trigonal CN4Ru2W3 (space group P3m1) / PET-OMat-S (machine-learned potential) / conventional cell volume 106.1 Å³ / number of formula units Z 1 / volume per atom 10.61 Å³
cubic Nb3Co3C (niobium cobalt carbide) (space group Fd-3m) / r2SCAN / conventional cell volume 1472 Å³ / number of formula units Z 16 / volume per atom 13.14 Å³
rhombohedral yttrium orthoborate (space group R-3c) / r²SCAN+rVV10 / conventional cell volume (hexagonal axes) 353.4 Å³ / number of formula units Z 6 / volume per atom 11.78 Å³
TiNbTaN3 (space group Cm) / r2SCAN / conventional cell volume 125.4 Å³ / number of formula units Z 2
tetragonal ScPt6Sb (scandium platinum antimonide) (space group P4/mmm) / r²SCAN+rVV10 / conventional cell volume 127.8 Å³ / number of atoms in the cell 8 / volume per atom 15.98 Å³
Fe15Co (space group Pm-3m) / r2SCAN / conventional cell volume 186.1 Å³ / number of atoms in the cell 16
monoclinic AsHfRbSe (space group P21/m) / r²SCANh / conventional cell volume (Z = 2) 218.0 Å³ / volume per atom 27.25 Å³
rhombohedral BeGeN2 (space group R3m) / r²SCAN+rVV10 / conventional cell volume (hexagonal axes) 112.1 Å³ / number of atoms in the cell 12 / volume per atom 9.340 Å³
tetragonal GeHfTe (space group P4/nmm) / r²SCAN+rVV10 / conventional cell volume (Z = 2) 127.0 Å³ / volume per atom 21.17 Å³
tetragonal RbScFeN2 (rubidium scandium iron nitride) (space group P-4m2) / PBEsol (remark: not the ground state) / conventional cell volume (5 atoms) 92.71 Å³
K3CdB5O10 (space group P21/c) / revPBE (remark: it relaxed far from the starting structure) / conventional cell volume (76 atoms) 1199 Å³
NaHS (space group R3m) / HSE06 / conventional cell volume (hexagonal axes) 155.8 Å³ / number of atoms in the cell 9